DFT results

GGA-PBEsol gives trigonal Sn2ScN3 in No. 164 a heat of formation of -0.29 eV/atom.